r²SCAN predicts that NbFeAl [Cmcm] has a mean energy for a set of vacant lattice sites of 2.39 eV.

r²SCAN gives Ti2AlGe3 [Amm2] a mean energy for a set of vacant lattice sites of 1.47 eV.

r²SCAN predicts that PrCoAl<sub>4</sub> [Pmma] has a mean energy for a set of vacant lattice sites of 1.34 eV.

r²SCAN predicts that D023 ZrAl3 [I4/mmm] has a mean energy for a set of vacant lattice sites of 1.58 eV.

r²SCAN predicts that Cu3Au-type MnNi<sub>3</sub> has a mean energy for a set of vacant lattice sites of 2.12 eV.

r²SCAN predicts that CaThGe<sub>2</sub> [Cmcm] has a mean energy for a set of vacant lattice sites of 2.02 eV.

r²SCAN predicts that ScCo [Pm-3m] has a mean energy for a set of vacant lattice sites of 1.93 eV.

r²SCAN predicts that TiNb<sub>15</sub>Co<sub>16</sub>Ge<sub>12</sub>Si<sub>4</sub> [I-43m] has a mean energy for a set of vacant lattice sites of 2.85 eV.

r²SCAN predicts that SrCu3Al5 [Cmcm] has a mean energy for a set of vacant lattice sites of 1.21 eV.

r²SCAN predicts that U2ScNi9 [R3m] has a mean energy for a set of vacant lattice sites of 1.04 eV.

r²SCAN predicts that FeNiSb<sub>6</sub> [C2/m] has a mean energy for a set of vacant lattice sites of 2.07 eV.